Computed values

Task: estimate the LDA result for Li4Sb2Sr (space group R-3m).
Answer: conventional cell volume (hexagonal axes) 454.6 Å³ and number of formula units Z 3

Q: What does r²SCAN give for Nb4InGeN2 (space group P-6m2)?
A: The conventional cell volume (Z = 1) is 119.0 Å³.